Computed values

rhombohedral CuAlP2S6 (R3) by r2SCAN+D4 → total spin moment 0.00 μB/formula unit